Computed values

formula & symmetry & theory & result \\
\hline
CaTcF6 & P312, No. 149 & r2SCAN & unit cell volume 117.8 Å³; number of atoms in the cell 8; volume per atom 14.73 Å³ \\
bismuth oxyfluoride & Fddd, No. 70 & LDA & unit cell volume (48 atoms) 725.8 Å³ \\
pseudobrookite-type Ga2TiO5 & - & r2SCAN & unit cell volume 357.0 Å³; number of atoms in the cell 32 \\
Li2SiS3 & Cmc21, No. 36 & PBE & unit cell volume (Z = 4) 477.8 Å³; volume per atom 19.91 Å³ \\